With r2SCAN, we obtain for AlV₄C₃ MAX phase a convex hull distance ΔE_hull of 13 meV per atom, an atomization energy per atom of 6.25 eV per atom, a Fermi-level density of states of 0.39 per eV per atom, a bare electronic specific heat coefficient γ of 7.36 mJ/(mol K²) and a density of 5.33 g cm⁻³. In the lab, it shows a density of 5.16 g/cm³ (theoretical density from lattice parameters).

With r²SCAN+U, we obtain for FeK₂F₄ (I4/mmm, No. 139) a Cv(50 K) of 48.3 J/(mol K), a Cv(100 K) of 101.5 J/(mol K), a Cv(200 K) of 144.2 J/(mol K), a Cv(298 K) of 158.9 J/(mol K), a Cv(600 K) of 170.1 J/(mol K) and a Cv(1000 K) of 172.9 J/(mol K).

With r²SCAN, harmonic, we obtain for In₄Na₈K (I4/mmm, No. 139) an ω_upper/ω_lower of the lowest phonon gap (r2SCAN, 1 if none) of 1, a zero-point energy (ZPE) calculated with r2SCAN of 18.2 meV per atom and a lattice vibrational entropy (r2SCAN, T = 298 K) of 607 J/(mol K).

Calculations on V₂O₅H₂ (C2/m, No. 12) with r²SCAN+U+rVV10 yield a Cv(50 K) of 14.4 J/(mol K), a Cv(100 K) of 43.2 J/(mol K), a Cv(200 K) of 99.9 J/(mol K), a Cv(298 K) of 136.8 J/(mol K), a Cv(600 K) of 182.7 J/(mol K) and a Cv(1000 K) of 202.5 J/(mol K).

With r2SCAN, we obtain for Rb2Pt(CN)4 (Imma) a 50 K vibrational entropy of 62 J/(mol K), a 100 K vibrational entropy of 136 J/(mol K), a 200 K vibrational entropy of 243 J/(mol K), a 298 K vibrational entropy of 321 J/(mol K), a 600 K vibrational entropy of 477 J/(mol K) and a 1000 K vibrational entropy of 603 J/(mol K).

Calculations on Ir₄RhCo (Cmc2₁, No. 36) with r2SCAN yield a convex hull distance ΔE_hull of 46 meV per atom, an atomization energy per atom of 6.41 eV per atom, a Fermi-level density of states of 0.95 per eV per atom, a bare electronic specific heat coefficient γ of 13.50 mJ/(mol K²), a density of 18.78 g cm⁻³ and a formation energy with SOC of 0.022 eV per atom.

With r2SCAN, we obtain for Y₅Si₄ (Pnma, No. 62) a Cv(50 K) of 54.9 J/(mol K), a Cv(100 K) of 133.2 J/(mol K), a Cv(200 K) of 191.7 J/(mol K), a Cv(298 K) of 208.8 J/(mol K), a Cv(600 K) of 220.5 J/(mol K) and a Cv(1000 K) of 223.2 J/(mol K).

Calculations on RhAs (Pnma) (-1.6% uniaxial strain along [001]) with PBEsol+DMFT yield a Sommerfeld coefficient γ of 2.088 mJ/(mol K²).